We ran r2SCAN+rVV10 on tetragonal NpNTe (P4/nmm, tetragonal) and found that its unit cell volume (6 atoms) is 117.2 Å³ and its volume per atom is 19.54 Å³.
When BaPdS2 (Cmcm) is calculated with r2SCAN+rVV10, the unit cell volume (Z = 4) is 405.0 Å³.
We ran HSE06 on rhombohedral Ge2O3 (R-3c, rhombohedral) and found that its unit cell volume (hexagonal axes, Z = 6) is 517.5 Å³.
We ran r²SCAN on Co23B6 (Fm-3m) and found that its unit cell volume is 1116 Å³ and its number of formula units Z is 4.
When AgAl2O3Cl (Cm) is calculated with HSE12, the unit cell volume (Z = 2) is 206.8 Å³ and the volume per atom is 14.77 Å³.
When triclinic Sc2Re2BC2 (P1, triclinic) is calculated with HSE06, the unit cell volume (Z = 2) is 180.8 Å³ and the volume per atom is 12.91 Å³.
We ran PET-OMat-S (machine-learned potential) on tetragonal AlB2N2P (I-4m2, tetragonal) and found that its unit cell volume (12 atoms) is 113.4 Å³.
When α-SeO2 is calculated with HSE06+D3(BJ), the unit cell volume (Z = 8) is 344.9 Å³ and the volume per atom is 14.37 Å³.
When tetragonal AuGaSnS4 (I-4, tetragonal) is calculated with mBEEF, the unit cell volume (Z = 2) is 338.2 Å³.
We ran MACE-MPA-0 (machine-learned potential) on trigonal ThCu2As2 (P-3m1, trigonal) and found that its unit cell volume is 100.4 Å³, its number of formula units Z is 1 and its volume per atom is 20.08 Å³.
We ran r2SCAN+U on monoclinic Na2CoRuO4 (P2/m, monoclinic) and found that its unit cell volume (8 atoms) is 86.40 Å³.
When hexagonal Gd3Ni2CuPb12 (P-62m, hexagonal) is calculated with PBE+U, the unit cell volume is 491.2 Å³ and the number of atoms in the cell is 18.